monoclinic Cu2S3Si, [010]–[100] shear strain: +3.6% by HSE06 (remark: without LO-TO splitting) -> highest Γ-point phonon frequency 574 1/cm
ML α-In2Se3 (octahedral In down) in contact with Nb(110) by r2SCAN+rVV10 (remark: the sheet didn't stay whole) -> unrelaxed interfacial cleavage energy 5.863 J/m^2, sheet-to-surface distance 1.929 Å, contact work function 4.699 eV, ΔE_vac on adding the sheet 0.040 eV